Q: What does MS0 give for ZnScZr2 (space group P4mm)?
A: The average volume per atom is 21.2 Å³/atom.

Task: estimate the r²SCAN+rVV10 result for C15H15IN2O4 (space group Cc).
Answer: average volume per atom 10.3 Å³/atom

Task: estimate the HISS result for NiCuBi2 (space group P-3m1).
Answer: average volume per atom 20.1 Å³/atom

Q: What does r²SCAN give for ordered YTe0.5S0.5 (space group R-3m)?
A: The average volume per atom is 25.1 Å³/atom.

Q: What does GGA-PBEsol give for TiMoP2 (space group P-3m1)?
A: The average volume per atom is 14.3 Å³/atom.

Q: What does rev-vdW-DF2 give for Ga2Te5 (space group Cmc2_1) (under uniaxial strain of -0.8% in the [100] direction)?
A: The average volume per atom is 31.9 Å³/atom.

Task: estimate the HSE result for Li2PbO3 (space group C2/c).
Answer: average volume per atom 10.8 Å³/atom

Task: estimate the r²SCAN result for TiCuGa (space group P-6m2).
Answer: average volume per atom 14.4 Å³/atom